Calculations on wurtzite gallium phosphide (space group No. 186) with MS-B86bl yield a cell volume of 82.81 Å³ and a number of formula units Z of 2.
Calculations on CuSiO3·H2O dioptase with PBE0 yield a cell volume (hexagonal axes) of 1437 Å³ and a number of atoms in the cell of 144.
With r2SCAN meta-GGA, we obtain for NbMo6 (space group R-3m) a cell volume (hexagonal axes, 21 atoms) of 335.3 Å³ and a volume per atom of 15.97 Å³.
Calculations on Al6BAs7 (space group No. 160) with r2SCAN meta-GGA yield a cell volume (hexagonal axes) of 909.5 Å³, a number of formula units Z of 3 and a volume per atom of 21.66 Å³.
Calculations on CaNiO3 (space group R-3c) with r2SCAN meta-GGA yield a cell volume (hexagonal axes) of 301.2 Å³ and a number of formula units Z of 6.
With MACE-MPA-0 (machine-learned potential), we obtain for ZrPd2Au (space group No. 139) a cell volume of 136.2 Å³ and a number of formula units Z of 2.
Calculations on NiAu4Ag (space group No. 123) with r2SCAN meta-GGA yield a cell volume (6 atoms) of 97.65 Å³ and a volume per atom of 16.28 Å³.
With DFT (PBEsol), we obtain for silicon-II a cell volume (4 atoms) of 60.06 Å³.
Calculations on LaTeSO6 (space group No. 12) with r2SCAN+rVV10 yield a cell volume (Z = 4) of 543.2 Å³.
Calculations on CdHgSTe (space group R3m) with DFT (PBEsol) yield a cell volume (hexagonal axes) of 356.0 Å³, a number of formula units Z of 3 and a volume per atom of 29.66 Å³.
Calculations on CdV2O4(OH)2 (space group Pnma) with r2SCAN+U yield a cell volume (44 atoms) of 453.6 Å³ and a volume per atom of 10.31 Å³.
With r2SCAN meta-GGA, we obtain for V3PdN (space group Pm-3m) a cell volume of 60.18 Å³ and a number of atoms in the cell of 5.